Computed values

Formula & Space group & Theory & Remark & Result \\
\hline
TiMoFeRu3GaGe & P4/nmm & r2SCAN & the magnetic order is undecided & maximum local magnetic moment 1.19 μB; magnetisation μ0M 0.00 T; unsigned degree of spin polarisation at EF 0.00 %; energy advantage of parallel spin alignment over the best alternative arrangement -1 meV per magnetic atom \\
NiRh4In3 & Im-3m & PBEsol & the magnetic order is undecided & maximum local magnetic moment 0.43 μB; magnetisation μ0M 0.00 T; unsigned degree of spin polarisation at EF 0.00 %; energy advantage of parallel spin alignment over the best alternative arrangement -2 meV per magnetic atom \\
MnTiAs & Pnma & r2SCAN & - & maximum local magnetic moment 2.83 μB; magnetisation μ0M 0.55 T; unsigned degree of spin polarisation at EF 49 %; energy advantage of parallel spin alignment over the best alternative arrangement 59 meV per magnetic atom \\
VLaF₇ & P2₁/c & r2SCAN+U+rVV10 & the magnetic order is undecided & maximum local magnetic moment 0.77 μB; magnetisation μ0M 0.09 T; energy advantage of parallel spin alignment over the best alternative arrangement 0.0 meV per magnetic atom \\
Os₃TiSc₂Bi₃Na₂O₁₈ & P3 & HSE06 & - & maximum local magnetic moment 1.39 μB; magnetisation μ0M 0.00 T; energy advantage of parallel spin alignment over the best alternative arrangement -45.7 meV per magnetic atom \\
Cr₄NiZnTe₈ & F-43m & r2SCAN & the magnetic order is undecided & maximum local magnetic moment 3.12 μB; magnetisation μ0M 0.34 T; unsigned degree of spin polarisation at EF 65 %; energy advantage of parallel spin alignment over the best alternative arrangement 1 meV per magnetic atom \\
Cr₁₂O₁₇S & P2/c & r2SCAN+U & - & maximum local magnetic moment 2.43 μB; magnetisation μ0M 0.00 T; energy advantage of parallel spin alignment over the best alternative arrangement -42 meV per magnetic atom \\
CdGd₂Se₄ & Fd-3m & r2SCAN & - & maximum local magnetic moment 6.98 μB; magnetisation μ0M 0.00 T; energy advantage of parallel spin alignment over the best alternative arrangement -2 meV per magnetic atom \\